DFT results

Compound	Space group	Theory	Remark	Total spin moment [μB per formula unit]
WMn₃Al₄Si₄	No. 12	r2SCAN meta-GGA	the magnetic order is undecided	0.00
U₄Ru₇Ge₆	No. 229	r2SCAN meta-GGA	-	6.6
CaThAs₂	No. 166	HSE06 hybrid DFT	-	0.00
KLaSnRuO6	F-43m	r2SCAN meta-GGA	another spin order may be lower	2.00
GdCuGe	No. 194	r2SCAN meta-GGA	the magnetic order is undecided	7.07
Ba₂FeNiO₆	No. 123	SCAN	-	5.19
RbBe₃NiF₉	No. 188	r2SCAN meta-GGA	another spin order may be lower	2.00
Rb₈In₁₁	No. 167	r2SCAN meta-GGA	-	0.84
SrReN₃	No. 15	DFT (PBE)	-	0.00
Cs₂Ni₂O₃	No. 12	r2SCAN meta-GGA	the magnetic order is undecided	0.00
Ca₄PdCu₃	No. 25	r2SCAN meta-GGA	-	0.00
Mn₃(SeO₃)₄	No. 14	r2SCAN+U+rVV10	-	0.00
AgCo₇	No. 123	DFT-LDA	another spin order may be lower	11.11
Ag₁₀Te	No. 63	r2SCAN+rVV10	-	0.00
gamma′-Fe4N	Pm-3m	r2SCAN0	-	11.47
Li₃PS₄ (lithium orthothiophosphate)	No. 161	r2SCAN meta-GGA	-	0.00